First-principles data

| compound | symmetry | system | theory | remark | result |
|---|---|---|---|---|---|
| amorphous As12Ge6Te50.8Se31.2 | - | - | a learned potential | - | ρ 5.046 g/cm^3; atom density 29.549 atoms/nm³; average coordination number Z 2.353 |
| TiTaRe2 | Fm-3m | - | r2SCAN | - | mass density 16.02 g/cm^3; decomposition energy (negative if stable) -9 meV/atom; cohesive energy per atom 7.35 eV per atom; DOS(E_F) 0.49 per eV per atom |
| Mg2Ti(CN2)N2 | Pm | no spin | r²SCAN+rVV10 | - | mass density 3.38 g/cm^3; cohesive energy per atom 5.59 eV per atom |
| (H3O)Fe2O(AsF5)(AsF6)3F2 | P2_1/m, no. 11 | - | r²SCAN+U+rVV10 | - | mass density 3.27 g/cm^3 |
| Bi2SnSe4 | R-3m, no. 166 | - | r²SCAN+rVV10 | - | mass density 7.11 g/cm^3; decomposition energy (negative if stable) 10 meV/atom; cohesive energy per atom 3.21 eV per atom |
| U2Cu4P5 | I4/mmm, no. 139 | - | PBEsol | - | mass density 8.899 g/cm^3; mean nearest-neighbour (NN) spacing 2.482 angstrom; a-axis lattice constant 3.759 angstrom; unit cell dimension c 23.37 angstrom; average distance from the P site to its first coordination shell 2.552 angstrom |
| amorphous Si-Mg-O (cation ratio Si:Mg = 84:16) | - | - | r²SCAN+rVV10 | a learned potential made the glass | ρ 2.316 g/cm^3; E 70.380 GPa; mean cationic coordination number ⟨CN⟩ 4.085; mean bond length 1.690 angstrom; per-atom formation energy -2.956 eV per atom |
| CaZnBi2 | I4/mmm, no. 139 | - | r²SCAN+rVV10 | - | mass density 8.02 g/cm^3; cohesive energy per atom 2.70 eV per atom; DOS(E_F) 0.17 per eV per atom |
| Zr5Fe4Au | P4/mmm, no. 123 | - | r2SCAN | - | mass density 8.38 g/cm^3 |
| CaY4AgAlBi | P4/mbm | - | r2SCAN | - | mass density 5.53 g/cm^3; decomposition energy (negative if stable) 30 meV/atom; cohesive energy per atom 3.92 eV per atom; DOS(E_F) 0.48 per eV per atom |
| K3Cu3P2 | R-3m, no. 166 | - | r²SCAN+rVV10 | - | mass density 3.40 g/cm^3; decomposition energy (negative if stable) -40 meV/atom; cohesive energy per atom 3.18 eV per atom |
| amorphous S-Sb-Ge-Si (29 at.% Sb, 28 at.% Ge and 6 at.% Si, balance S) | - | - | r²SCAN+rVV10 | a learned potential made the glass | ρ 4.264 g/cm^3; E 30.957 GPa; average atomic coordination 2.987; mean bond length 2.493 angstrom; per-atom formation energy -0.142 eV per atom |